Cu3In3O8 in No. 14 by DFT (r2SCAN) -> net magnetic moment 0.00 μB per formula unit
FeGa2Mn2Ni2Ru in No. 115 by hybrid DFT (HSE06) (remark: another spin order may be lower) -> magnetic moment 12.15 μB per formula unit
AgPd3Te2Zn2 in No. 51 by r²SCAN+rVV10 -> total spin moment 0.00 μB/formula unit
La2NiO6Pt in No. 14 by r²SCAN+U -> magnetic moment 0.00 μB per formula unit
HfN2Sc in No. 123 by DFT (r2SCAN) -> magnetic moment 0.00 μB per formula unit
Pt4Ni4Ga in I4/mmm by DFT (PBEsol) -> net moment 1.23 μB per formula unit
Zn16Hf7NbO32 in C2/m by DFT (r2SCAN) (remark: the magnetic order is undecided) -> total spin moment 1.00 μB/formula unit
Ca2NaP in No. 166 by hybrid DFT (HSE06) -> net moment 0.00 μB/formula unit
Ba5O6Sr in No. 12 by DFT (r2SCAN) -> total magnetic moment 0.00 μB per formula unit
FeAl3 in P42/mnm by DFT (r2SCAN) -> magnetic moment per formula unit 0.00 μB
AlCr8HfTa2 in No. 156 by DFT (r2SCAN) -> total spin moment 0.00 μB per formula unit
KMo4N3O3 in No. 115 by DFT (PBE) -> net moment 0.00 μB per formula unit
Cd5Hg3Zr in No. 42 by r²SCAN+rVV10 -> net moment 0.00 μB per formula unit
MnPbSeTe in No. 31 by PBEsol+SOC (remark: not the ground state) -> magnetic moment 4.97 μB per formula unit
double perovskite Br6Cs2NaY by r²SCAN+rVV10 -> magnetic moment per formula unit 0.00 μB
Pd3Cu13 in Amm2 by DFT (r2SCAN) -> net magnetic moment 0.00 μB/formula unit
Ba2Cd in No. 139 by r²SCAN+rVV10 -> magnetic moment 0.00 μB/formula unit
AsBiCdSn in No. 160 by r²SCAN+rVV10 -> total magnetic moment per formula unit 0.00 μB
AlHgSbTe in No. 160 by r²SCAN+rVV10 -> total magnetic moment 0.00 μB/formula unit
Ba5Bi3O in No. 69 by hybrid DFT (HSE06) -> magnetic moment 0.00 μB per formula unit
CuInSnSe4 in I-4 by r²SCANh -> magnetic moment 0.00 μB per formula unit
F40GeMg7Sb8 in No. 1 by DFT (r2SCAN) -> net magnetic moment 0.00 μB per formula unit
S2SnTa in No. 166 by DFT (PBEsol) -> net moment per formula unit 0.00 μB
Br4OV2 in No. 12 by r²SCAN+U+rVV10 (remark: the magnetic order is undecided) -> net magnetic moment per formula unit 4.00 μB
LuMoO4 in No. 13 by hybrid DFT (HSE06) -> total magnetic moment 0.00 μB/formula unit
TiBiFe2O6 in R3 by DFT (PBE) -> net moment 0.14 μB/formula unit
Ba2La2Sb3 in No. 82 by DFT (r2SCAN) -> magnetic moment 0.00 μB per formula unit
MnW in No. 221 by DFT (r2SCAN) -> magnetic moment 1.35 μB per formula unit
Cs2RhN2 in P-3m1 by DFT (r2SCAN) -> total spin moment 0.00 μB/formula unit
FeLaO6Re in No. 15 by DFT (r2SCAN) -> magnetic moment 4.00 μB/formula unit
SiTe4Zn2 in No. 62 by DFT (r2SCAN) -> magnetic moment 0.00 μB per formula unit
BeC2Hf2 in No. 160 by DFT (r2SCAN) -> magnetic moment 0.00 μB/formula unit